Computed values

monoclinic BiGaO₂(CO₃) in P2₁/c; r²SCAN+rVV10; unit cell volume: 364.8 Å³; number of atoms in the cell: 32